Simulation summary

We ran r2SCAN on Nb4O5 (P4_2/nmc) and found that its Vzz at the Nb nucleus is 4.35 ×10²¹ V/m², its asymmetry parameter of the electric field gradient at Nb is 0.05, its Nb quadrupolar coupling constant CQ (absolute value) is 33.7 MHz and its highest zero-field quadrupole resonance frequency of the Nb nuclei is 5.61 MHz. We ran r2SCAN+rVV10 on Ba2TiSe2S2 (I4/mmm) and found that its Vzz at the Ba nucleus is 0.22 ×10²¹ V/m², its asymmetry parameter of the electric field gradient at Ba is 0.00, its Ba quadrupolar coupling constant CQ (absolute value) is 1.28 MHz, its highest zero-field quadrupole resonance frequency of the Ba nuclei is 0.642 MHz, its Vzz at the Ti nucleus is 0.63 ×10²¹ V/m² and its asymmetry parameter of the electric field gradient at Ti is 0.00. When CsMo2O3(PO4)2 (P2_1/c) is calculated with r2SCAN+U, the Vzz at the Cs nucleus is 2.96 ×10²¹ V/m², the asymmetry parameter of the electric field gradient at Cs is 0.68, the Cs quadrupolar coupling constant CQ (absolute value) is 0.246 MHz and the highest zero-field quadrupole resonance frequency of the Cs nuclei is 0.050 MHz. We ran r2SCAN on AlRhO3 (P63/mmc) and found that its Vzz at the Al nucleus is -0.177 ×10²¹ V/m², its asymmetry parameter of the electric field gradient at Al is 0.00, its Al quadrupolar coupling constant CQ (absolute value) is 0.626 MHz, its highest zero-field quadrupole resonance frequency of the Al nuclei is 0.188 MHz, its Vzz at the Rh nucleus is -1.34 ×10²¹ V/m² and its asymmetry parameter of the electric field gradient at Rh is 0.00. We ran r2SCAN on LiTlS2 (Pna2_1) and found that its Vzz at the Li nucleus is 0.009 ×10²¹ V/m², its asymmetry parameter of the electric field gradient at Li is 0.68, its Li quadrupolar coupling constant CQ (absolute value) is 0.0086 MHz, its highest zero-field quadrupole resonance frequency of the Li nuclei is 0.0046 MHz, its Vzz at the Tl nucleus is 1.49 ×10²¹ V/m² and its asymmetry parameter of the electric field gradient at Tl is 0.39. When TiW2B2 (P4/mbm) is calculated with r2SCAN, the Vzz at the B nucleus is 0.19 ×10²¹ V/m², the asymmetry parameter of the electric field gradient at B is 0.74, the B quadrupolar coupling constant CQ (absolute value) is 0.185 MHz and the highest zero-field quadrupole resonance frequency of the B nuclei is 0.101 MHz. We ran r2SCAN on LaY11 (P6/mmm) and found that its Vzz at the La nucleus is 12.3 ×10²¹ V/m², its asymmetry parameter of the electric field gradient at La is 0.27, its La quadrupolar coupling constant CQ (absolute value) is 61.1 MHz and its highest zero-field quadrupole resonance frequency of the La nuclei is 13.0 MHz. We ran r2SCAN on RhVO4 (Cmcm) and found that its Vzz at the Rh nucleus is -3.97 ×10²¹ V/m², its asymmetry parameter of the electric field gradient at Rh is 0.15, its Vzz at the V nucleus is 3.28 ×10²¹ V/m², its asymmetry parameter of the electric field gradient at V is 0.05, its V quadrupolar coupling constant CQ (absolute value) is 4.12 MHz and its highest zero-field quadrupole resonance frequency of the V nuclei is 0.883 MHz. We ran r2SCAN+U on ZnCr2VO6 (P1) and found that its Vzz at the Zn nucleus is 6.57 ×10²¹ V/m², its asymmetry parameter of the electric field gradient at Zn is 0.05, its Zn quadrupolar coupling constant CQ (absolute value) is 19.4 MHz, its highest zero-field quadrupole resonance frequency of the Zn nuclei is 5.81 MHz, its Vzz at the V nucleus is 8.71 ×10²¹ V/m² and its asymmetry parameter of the electric field gradient at V is 0.15. When ScZrRuGa (P4mm) is calculated with r2SCAN, the Vzz at the Sc nucleus is -0.18 ×10²¹ V/m², the asymmetry parameter of the electric field gradient at Sc is 0.00, the Sc quadrupolar coupling constant CQ (absolute value) is 0.937 MHz, the highest zero-field quadrupole resonance frequency of the Sc nuclei is 0.201 MHz, the Vzz at the Zr nucleus is 0.49 ×10²¹ V/m² and the asymmetry parameter of the electric field gradient at Zr is 0.00. We ran r2SCAN on Ca4AsP2 (I-42d) and found that its Vzz at the Ca nucleus is -0.88 ×10²¹ V/m², its asymmetry parameter of the electric field gradient at Ca is 0.45, its Ca quadrupolar coupling constant CQ (absolute value) is 0.872 MHz, its highest zero-field quadrupole resonance frequency of the Ca nuclei is 0.183 MHz, its Vzz at the As nucleus is 4.76 ×10²¹ V/m² and its asymmetry parameter of the electric field gradient at As is 0.00. When RbK2Mg2F7 (I4/mmm) is calculated with r2SCAN, the Vzz at the Rb nucleus is 0.47 ×10²¹ V/m², the asymmetry parameter of the electric field gradient at Rb is 0.00, the Rb quadrupolar coupling constant CQ (absolute value) is 1.53 MHz, the highest zero-field quadrupole resonance frequency of the Rb nuclei is 0.764 MHz, the Vzz at the K nucleus is -0.86 ×10²¹ V/m² and the asymmetry parameter of the electric field gradient at K is 0.00. We ran r2SCAN on PdO2 (P42/mnm) and found that its Vzz at the O nucleus is -19.3 ×10²¹ V/m², its asymmetry parameter of the electric field gradient at O is 0.12, its O quadrupolar coupling constant CQ (absolute value) is 11.9 MHz and its highest zero-field quadrupole resonance frequency of the O nuclei is 3.57 MHz. We ran r2SCAN on Ba3Sc2UO9 (P-3m1) and found that its Vzz at the Sc nucleus is 0.36 ×10²¹ V/m², its asymmetry parameter of the electric field gradient at Sc is 0.00, its Sc quadrupolar coupling constant CQ (absolute value) is 1.93 MHz, its highest zero-field quadrupole resonance frequency of the Sc nuclei is 0.414 MHz, its Vzz at the U nucleus is -2.40 ×10²¹ V/m² and its asymmetry parameter of the electric field gradient at U is 0.00. When CeRhSn2 (Cmcm) is calculated with r2SCAN, the Vzz at the Rh nucleus is -5.05 ×10²¹ V/m² and the asymmetry parameter of the electric field gradient at Rh is 0.68. When BaNd2ZnO5 (I4/mcm) is calculated with r2SCAN, the Vzz at the Ba nucleus is -7.22 ×10²¹ V/m², the asymmetry parameter of the electric field gradient at Ba is 0.00, the Ba quadrupolar coupling constant CQ (absolute value) is 41.2 MHz, the highest zero-field quadrupole resonance frequency of the Ba nuclei is 20.6 MHz, the Vzz at the Zn nucleus is -6.19 ×10²¹ V/m² and the asymmetry parameter of the electric field gradient at Zn is 0.00. When V3NiRh4 (Pmma) is calculated with r2SCAN, the Vzz at the Ni nucleus is -3.38 ×10²¹ V/m², the asymmetry parameter of the electric field gradient at Ni is 0.56, the Ni quadrupolar coupling constant CQ (absolute value) is 13.2 MHz and the highest zero-field quadrupole resonance frequency of the Ni nuclei is 6.96 MHz. We ran r2SCAN+rVV10 on CH6MnN10 (P2_1/c) and found that its Vzz at the Mn nucleus is -0.79 ×10²¹ V/m², its asymmetry parameter of the electric field gradient at Mn is 0.08, its Mn quadrupolar coupling constant CQ (absolute value) is 6.26 MHz, its highest zero-field quadrupole resonance frequency of the Mn nuclei is 1.88 MHz, its Vzz at the C nucleus is 4.03 ×10²¹ V/m² and its asymmetry parameter of the electric field gradient at C is 0.11. When Pt8Ga2Ge (C2/m) is calculated with r2SCAN, the Vzz at the Ga nucleus is 6.59 ×10²¹ V/m², the asymmetry parameter of the electric field gradient at Ga is 0.30, the Ga quadrupolar coupling constant CQ (absolute value) is 27.3 MHz, the highest zero-field quadrupole resonance frequency of the Ga nuclei is 13.8 MHz and the Vzz at the Ge nucleus is -2.36 ×10²¹ V/m². When Ba4LaSe5 (I4/mmm) is calculated with r2SCAN+rVV10, the Vzz at the La nucleus is -8.28 ×10²¹ V/m², the asymmetry parameter of the electric field gradient at La is 0.00, the La quadrupolar coupling constant CQ (absolute value) is 41.3 MHz and the highest zero-field quadrupole resonance frequency of the La nuclei is 8.84 MHz. When Ca2Pd12P7 (P-3) is calculated with r2SCAN, the Vzz at the Ca nucleus is -0.44 ×10²¹ V/m², the asymmetry parameter of the electric field gradient at Ca is 0.00, the Ca quadrupolar coupling constant CQ (absolute value) is 0.432 MHz and the highest zero-field quadrupole resonance frequency of the Ca nuclei is 0.092 MHz. We ran r2SCAN on SrMgNiGa (R3m) and found that its Vzz at the Ga nucleus is 11.6 ×10²¹ V/m², its asymmetry parameter of the electric field gradient at Ga is 0.00, its Ga quadrupolar coupling constant CQ (absolute value) is 48.1 MHz and its highest zero-field quadrupole resonance frequency of the Ga nuclei is 24.0 MHz. When CsCaPO4 (P2_1/m) is calculated with r2SCAN, the Vzz at the Cs nucleus is 8.93 ×10²¹ V/m², the asymmetry parameter of the electric field gradient at Cs is 0.76, the Cs quadrupolar coupling constant CQ (absolute value) is 0.741 MHz, the highest zero-field quadrupole resonance frequency of the Cs nuclei is 0.149 MHz, the Vzz at the Ca nucleus is 1.66 ×10²¹ V/m² and the asymmetry parameter of the electric field gradient at Ca is 0.60. When Ti5Ta2Nb2 (P-1) is calculated with r2SCAN, the Vzz at the Ta nucleus is 9.13 ×10²¹ V/m², the asymmetry parameter of the electric field gradient at Ta is 0.07, the Ta quadrupolar coupling constant CQ (absolute value) is 700 MHz, the highest zero-field quadrupole resonance frequency of the Ta nuclei is 150 MHz, the Vzz at the Nb nucleus is 3.06 ×10²¹ V/m² and the asymmetry parameter of the electric field gradient at Nb is 0.72. We ran r2SCAN on Na2VOF5 (P1) and found that its Vzz at the V nucleus is -8.93 ×10²¹ V/m², its asymmetry parameter of the electric field gradient at V is 0.15, its V quadrupolar coupling constant CQ (absolute value) is 11.2 MHz, its highest zero-field quadrupole resonance frequency of the V nuclei is 2.40 MHz, its Vzz at the O nucleus is -3.19 ×10²¹ V/m² and its asymmetry parameter of the electric field gradient at O is 0.13. When La2Ni3AuSi4 (P-4m2) is calculated with r2SCAN, the Vzz at the La nucleus is 3.95 ×10²¹ V/m², the asymmetry parameter of the electric field gradient at La is 0.22, the La quadrupolar coupling constant CQ (absolute value) is 19.7 MHz and the highest zero-field quadrupole resonance frequency of the La nuclei is 4.19 MHz. When Li3Y2ScSe6 (C2/m) is calculated with r2SCAN, the Vzz at the Y nucleus is 0.64 ×10²¹ V/m², the asymmetry parameter of the electric field gradient at Y is 0.20, the Vzz at the Sc nucleus is -0.26 ×10²¹ V/m², the asymmetry parameter of the electric field gradient at Sc is 0.54, the Sc quadrupolar coupling constant CQ (absolute value) is 1.40 MHz and the highest zero-field quadrupole resonance frequency of the Sc nuclei is 0.292 MHz. When Zn4(P2Se6)3 (C2/m) is calculated with r2SCAN+rVV10, the Vzz at the Zn nucleus is 2.81 ×10²¹ V/m², the asymmetry parameter of the electric field gradient at Zn is 0.45, the Zn quadrupolar coupling constant CQ (absolute value) is 8.30 MHz and the highest zero-field quadrupole resonance frequency of the Zn nuclei is 2.40 MHz. When CaScNi2Si4 (Amm2) is calculated with r2SCAN, the Vzz at the Ca nucleus is 1.90 ×10²¹ V/m², the asymmetry parameter of the electric field gradient at Ca is 0.27, the Ca quadrupolar coupling constant CQ (absolute value) is 1.88 MHz, the highest zero-field quadrupole resonance frequency of the Ca nuclei is 0.400 MHz, the Vzz at the Sc nucleus is 2.10 ×10²¹ V/m² and the asymmetry parameter of the electric field gradient at Sc is 0.38. When Ba3MgTiWO9 (P6_3mc) is calculated with r2SCAN, the Vzz at the Mg nucleus is 0.20 ×10²¹ V/m², the asymmetry parameter of the electric field gradient at Mg is 0.00, the Mg quadrupolar coupling constant CQ (absolute value) is 0.979 MHz, the highest zero-field quadrupole resonance frequency of the Mg nuclei is 0.294 MHz, the Vzz at the Ti nucleus is 2.59 ×10²¹ V/m² and the asymmetry parameter of the electric field gradient at Ti is 0.00. We ran r2SCAN on CrRh6Al5 (Immm) and found that its Vzz at the Cr nucleus is -1.79 ×10²¹ V/m², its asymmetry parameter of the electric field gradient at Cr is 0.29, its Cr quadrupolar coupling constant CQ (absolute value) is 6.50 MHz and its highest zero-field quadrupole resonance frequency of the Cr nuclei is 3.30 MHz. We ran r2SCAN on La2RhSn6 (Amm2) and found that its Vzz at the Rh nucleus is -3.80 ×10²¹ V/m² and its asymmetry parameter of the electric field gradient at Rh is 0.08.